{"formula": "C30H26F8N4O2", "sg": "P-1", "xc": "r2SCAN+rVV10", "average atomic basin volume of carbon from Bader analysis [Å3]": 9.1, "average atomic basin volume of hydrogen from Bader analysis [Å3]": 5.7, "average atomic basin volume of oxygen from Bader analysis [Å3]": 15.6, "average atomic basin volume of nitrogen from Bader analysis [Å3]": 13.8, "average atomic basin volume of fluorine from Bader analysis [Å3]": 14.7}
{"formula": "Cr4MoTi", "sg": "F-43m", "xc": "r2SCAN", "average atomic basin volume of titanium from Bader analysis [Å3]": 9.8, "average atomic basin volume of molybdenum from Bader analysis [Å3]": 17.3, "average atomic basin volume of chromium from Bader analysis [Å3]": 12.8}
{"formula": "Cu6La2CaBa3O13", "sg": "Cm", "xc": "r2SCAN+U", "average atomic basin volume of barium from Bader analysis [Å3]": 23.4, "average atomic basin volume of calcium from Bader analysis [Å3]": 12.5, "average atomic basin volume of lanthanum from Bader analysis [Å3]": 17.1, "average atomic basin volume of copper from Bader analysis [Å3]": 11.9, "average atomic basin volume of oxygen from Bader analysis [Å3]": 13.1}
{"formula": "Ir3Co5La16", "sg": "Cm", "xc": "r2SCAN", "average atomic basin volume of lanthanum from Bader analysis [Å3]": 33.0, "average atomic basin volume of cobalt from Bader analysis [Å3]": 27.2, "average atomic basin volume of iridium from Bader analysis [Å3]": 34.5}
{"formula": "Ir4Ta3LiSb4", "sg": "I-42m", "xc": "r2SCAN", "average atomic basin volume of lithium from Bader analysis [Å3]": 3.5, "average atomic basin volume of tantalum from Bader analysis [Å3]": 14.8, "average atomic basin volume of iridium from Bader analysis [Å3]": 24.3, "average atomic basin volume of antimony from Bader analysis [Å3]": 23.0}
{"formula": "Y2AlF9", "sg": "P-3m1", "xc": "r2SCAN", "average atomic basin volume of yttrium from Bader analysis [Å3]": 12.6, "average atomic basin volume of aluminum from Bader analysis [Å3]": 3.0, "average atomic basin volume of fluorine from Bader analysis [Å3]": 17.1}
{"formula": "Sc3Mn2Si3", "sg": "Cmcm", "xc": "r2SCAN", "average atomic basin volume of scandium from Bader analysis [Å3]": 11.7, "average atomic basin volume of manganese from Bader analysis [Å3]": 15.5, "average atomic basin volume of silicon from Bader analysis [Å3]": 23.1}
{"formula": "Ga2NiSr2", "sg": "C2/m", "xc": "r2SCAN", "average atomic basin volume of strontium from Bader analysis [Å3]": 21.6, "average atomic basin volume of nickel from Bader analysis [Å3]": 21.8, "average atomic basin volume of gallium from Bader analysis [Å3]": 30.3}